According to r2SCAN+U, CaNiOs₂O₈ (Cmmm, No. 65) has a quadrupole coupling size (Ni) of 4.64 MHz and a highest NQR line (Ni) of 2.36 MHz. According to r2SCAN, Ca₂MgAu₃Ga₄ (P4̄m2, No. 115) has a field gradient Vzz (Ca) of 1.80 ×10²¹ V/m², a field gradient's asymmetry (Ca) of 0.27, a quadrupole coupling size (Ca) of 1.77 MHz, a highest NQR line (Ca) of 0.377 MHz, a field gradient Vzz (Mg) of -0.55 ×10²¹ V/m² and a field gradient's asymmetry (Mg) of 0.00. At the r2SCAN+rVV10 level, Ca₄YTe₅ (I4/mmm, No. 139) shows a bulk modulus of 47 GPa. At the r2SCAN level, Rb₂AgNbS₄ (Fddd, No. 70) shows a density of 3.44 g/cm³, an energy above competing phases of -8 meV/atom and a cohesive energy of 4.03 eV/atom.